First-principles data

trigonal Ti$_{6}$O (space group P$\bar{3}$1m)
functional: PBEsol+DMFT
Sommerfeld coefficient γ: 13.524 mJ/(mol K²)

cubic Co$_{16}$Ru$_{4}$ZrHf$_{3}$ (space group P$\bar{4}$3m)
functional: PBEsol+DMFT
Sommerfeld coefficient γ: 324.2 mJ/(mol K²)

monoclinic Co$_{4}$NiRu (space group C2/m)
functional: PBEsol+DMFT
Sommerfeld coefficient γ: 116.34 mJ/(mol K²)

orthorhombic Ni$_{2}$LaAsN (space group Cmcm)
functional: PBEsol+DMFT
Sommerfeld coefficient γ: 10.980 mJ/(mol K²)